[VASP (PBEsol)] 4H polytype of SiC containing 10^20.7 Al dopant atoms/cm³ after 1700 °C growth in a 10^−3 bar hydrogen ambient with anion share 1 followed by annealing at 1250 °C (remark: hydrogen from H2 or its compound with the anion, whichever gives it the lower chemical potential; in holes, at the solubility limit): log10 of the doping limit per cm³ = 19.87
[our DFT code (r2SCAN)] GaSb, doped with 10^19.7 cm⁻³ Ge, grown at 550 °C with anion share 0.22 and 10^−2.5 bar of hydrogen, annealed at 375 °C (remark: in holes, at the solubility limit): log10 of the doping limit per cm³ = 20.50
[HSE (33% exact exchange) defect energies with mass action] ZnTe with Li impurities at 10^18.3 cm⁻³, grown at 1000 °C under conditions corresponding to 0.95 on a scale from anion-poor (0) to anion-rich (1) (remark: in holes, at the solubility limit): log10 of the doping limit per cm³ = 19.64
[our DFT code (r2SCAN)] ZnTe with dopant densities of 10^18 cm⁻³ for As and 10^18.5 cm⁻³ for Al after growth at 1000 °C with anion share 0.66 (remark: in holes, at the solubility limit): log10 of the doping limit per cm³ = 20.04
[HSE (25% exact exchange in Si, 33% in Ge) defect energies with mass action] Si:Ga (N_Ga = 10^19.8 cm⁻³, T_growth = 1200 °C) (remark: in holes, at the solubility limit): log10 of the doping limit per cm³ = 20.06